First-principles data

1. GeSi2O6 (#21), (001) plane strained biaxially by +1.6%: DFT-r2SCAN average volume per atom 14.7 Å^3/atom
2. SrMgO2 (#194): DFT-HSE06 average volume per atom 12.8 Å^3/atom
3. VBr3 (#12): rVV10 average volume per atom 27.1 Å^3/atom
4. Ba3Nb2O7 (I4/mmm): DFT-r2SCAN average volume per atom 15.1 Å^3/atom
5. Ba5Ru4O15 (#166): DFT-r2SCAN average volume per atom 13.9 Å^3/atom
6. Mg4Zn (#87): DFT-r2SCAN average volume per atom 20.6 Å^3/atom
7. NaAgZnSnS4 (#82): DFT-PBEsol average volume per atom 23.2 Å^3/atom
8. Ir3Pt2Al5 (#123), (001) plane strained biaxially by +1%: OFR2 average volume per atom 13.8 Å^3/atom